1. Ga2NP in #156: MACE-MPA-0 (machine-learned potential) unit cell volume 64.42 Å³, number of atoms in the cell 4
2. AlB3P4 in Pmm2: PBE+D3(BJ) volume of the unit cell (8 atoms) 134.7 Å³
3. ZrPtGe in #216: PET-OMat-S (machine-learned potential) unit cell volume (Z = 4) 238.9 Å³, volume per atom 19.90 Å³
4. WMn2Pt in #123: optB88-vdW cell volume V 53.41 Å³, number of atoms in the cell 4
5. FeCo4Ge3 in P4/mmm: HSE06 unit cell volume (8 atoms) 96.70 Å³, volume per atom 12.09 Å³
6. La3Pt2CuIn3 in #189: r²SCAN unit cell volume (9 atoms) 214.4 Å³
7. AcAlSi in #74: r²SCAN unit-cell volume 304.9 Å³, number of atoms in the cell 12
8. RhSbSe in P213: r2SCAN+rVV10 unit cell volume (12 atoms) 238.3 Å³
9. SrPt2O6 in #162: r²SCAN unit-cell volume (9 atoms) 127.3 Å³
10. Ti7B3 in #11: r²SCAN unit cell volume 266.6 Å³, number of formula units Z 2
11. Ge2Te in #194: r2SCAN+rVV10 unit cell volume 137.0 Å³, number of formula units Z 2
12. LiI in Fm-3m: r2SCANh volume of the unit cell (Z = 4) 218.1 Å³
13. cubic perovskite lead titanate: GGA-PBE conventional cell volume 62.28 Å³, number of atoms in the cell 5
14. SrCaMnGaO5 in #5: r2SCAN+U cell volume V (36 atoms) 459.7 Å³
15. PdIn in #62: r²SCAN conventional cell volume 146.0 Å³, number of formula units Z 4, volume per atom 18.25 Å³
16. Cu4Hg2Si2Te3S5 in Pm: GGA-PBEsol unit-cell volume 349.1 Å³, number of atoms in the cell 16, volume per atom 21.82 Å³
17. YTiSbO6 in P312: HSE06 unit-cell volume (Z = 1) 111.9 Å³
18. La2CoNiO6 in R-3: GGA-PBEsol (remark: doubtful) unit-cell volume (hexagonal axes, Z = 3) 329.4 Å³
19. In4GeSb2Te in #121: CAM-B3LYP volume of the unit cell 540.5 Å³, number of formula units Z 2, volume per atom 33.78 Å³
20. TaHfCN in #25: rVV10 unit cell volume (Z = 2) 97.17 Å³
21. tantalum in #223: r2SCAN+SOC cell volume V (8 atoms) 147.7 Å³
22. ScHfIr2 in #65: optB88-vdW cell volume (8 atoms) 137.4 Å³
23. CsCrSe2 in R-3m: WC volume of the unit cell (hexagonal axes) 303.3 Å³, number of atoms in the cell 12
24. InTaF6 in #225: r²SCAN volume of the unit cell 822.1 Å³, number of formula units Z 4, volume per atom 25.69 Å³
25. monoclinic arsenic telluride: r2SCAN+rVV10 volume of the conventional unit cell (20 atoms) 587.0 Å³
26. Ti2CrNi in P4/mmm: r²SCAN unit-cell volume 54.88 Å³, number of formula units Z 1
27. CoCuAl4 in R-3m: EAM (force field) unit cell volume (hexagonal axes) 304.4 Å³, number of formula units Z 3, volume per atom 16.91 Å³
28. Au3AgCu2 in P4/mmm: PET-OMAD-S (machine-learned potential) cell volume (6 atoms) 90.29 Å³, volume per atom 15.05 Å³
29. 1T-tantalum disulfide: rev-vdW-DF2 cell volume V 57.27 Å³, number of formula units Z 1
30. LaAg4 in I4/mmm: HSE06 unit cell volume (Z = 2) 223.7 Å³
31. Cr4AgZnS8 in #216: r2SCAN+rVV10 volume of the unit cell (56 atoms) 1010 Å³
32. RaSr2Bi2 in #164: r2SCAN+rVV10 unit cell volume (Z = 1) 228.3 Å³, volume per atom 45.66 Å³